formula & symmetry & theory & result \\
\hline
Fe3Au5 & Cmmm & PET-OMat-S (machine-learned potential) & unit cell volume 256.3 Å³; number of atoms in the cell 16; volume per atom 16.02 Å³ \\
calcium magnesium aluminum telluride Ca3Mg3Al10Te20 & R3 & r²SCAN & volume of the conventional unit cell (hexagonal axes, Z = 3) 3529 Å³; volume per atom 32.68 Å³ \\
SnTiSeS2 & Pnma & r2SCAN+rVV10 & unit cell volume 447.6 Å³; number of atoms in the cell 20 \\
intermetallic TiWAu & P-3m1 & OFR2 & volume of the unit cell 96.32 Å³; number of formula units Z 2 \\
scheelite VEuO4 & - & r²SCAN & unit-cell volume (Z = 4) 295.7 Å³; volume per atom 12.32 Å³ \\
InBa2TeS5 & Cmc21 & r2SCAN+rVV10 & unit cell volume 977.4 Å³; number of atoms in the cell 36 \\
Co2Cu5 & R-3m & r²SCAN & volume of the unit cell (hexagonal axes) 235.9 Å³; number of formula units Z 3; volume per atom 11.23 Å³ \\
PtCs2I2Br2 & Pmm2 & HSE06 & unit cell volume 336.6 Å³; number of atoms in the cell 7; volume per atom 48.08 Å³ \\
scandium mercury oxide Sc2Hg2O & Fd-3m & r2SCAN+rVV10 & conventional cell volume (40 atoms) 781.6 Å³ \\
Ge3Si6C & R3m & PET-OMAD-S (machine-learned potential) & unit cell volume (hexagonal axes, 30 atoms) 559.4 Å³; volume per atom 18.65 Å³ \\
Sb2SiTe4 & R-3m & rev-vdW-DF2 & cell volume V (hexagonal axes) 638.2 Å³; number of formula units Z 3 \\
La4NiSb5 & P-4m2 & r2SCAN+rVV10 & volume of the unit cell 609.0 Å³; number of formula units Z 2; volume per atom 30.45 Å³ \\